Computed values

AlGaAs$_2$ (space group P3m1) by GFN1-xTB (tight binding) → volume of the conventional unit cell 91.21 Å³, number of formula units Z 1
VTl$_3$SeS$_3$ (space group R3m) by MACE-MPA-0 (machine-learned potential) → volume of the conventional unit cell (hexagonal axes, Z = 3) 670.1 Å³, volume per atom 27.92 Å³
Ba3Zn3SbAs2H3 (space group R3) by HSEsol → volume of the conventional unit cell (hexagonal axes) 750.9 Å³, number of atoms in the cell 36, volume per atom 20.86 Å³
In$_3$Pt$_2$NiY$_3$ (space group P$\bar{6}$2m) by DFT (r2SCAN) → volume of the conventional unit cell (Z = 1) 189.3 Å³
ZrTa2MoSi2 (space group Cm) by DFT (PBEsol) → volume of the conventional unit cell 192.3 Å³, number of atoms in the cell 12
WTiSeTe$_3$ (space group P3m1) by r²SCAN+rVV10 → volume of the conventional unit cell (Z = 1) 151.8 Å³
MgSiP$_2$ (space group P3m1) by DFT (PBE) → volume of the conventional unit cell (4 atoms) 87.01 Å³, volume per atom 21.75 Å³
HfGe (space group Fm$\bar{3}$m) by PET-MAD-S 1.6 (machine-learned potential) → volume of the conventional unit cell (8 atoms) 156.0 Å³